Computed values

| Crystal | Space group | Method | QP weight at the VBM | QP renormalization factor Z_CBM |
|---|---|---|---|---|
| Ca3CoIrO6 | C2/c | GW (G0W0@r2SCAN+U) | 0.72 | 0.72 |
| AgInW2O8 | P2/c | GW (G0W0@r2SCAN) | 0.73 | 0.78 |
| LaCoIrO6 | P312 | GW (G0W0@r2SCAN) | 0.63 | 0.66 |